| crystal | space group | method | unit cell volume [Å³] | number of formula units Z |
|---|---|---|---|---|
| WV$_{4}$O$_{9}$ | P$\bar{1}$, triclinic | r²SCAN+U | 351.4 | 2 |
| Rb$_{6}$As$_{2}$TeSe$_{3}$S$_{4}$ | P$\bar{1}$, triclinic | DFT-HSE06 | 1132 | 2 |